Computed values

rhombohedral Hf2InP [R3m]
functional: r²SCAN
interband ε2 (3 eV): 15
interband ε2 (5 eV): 10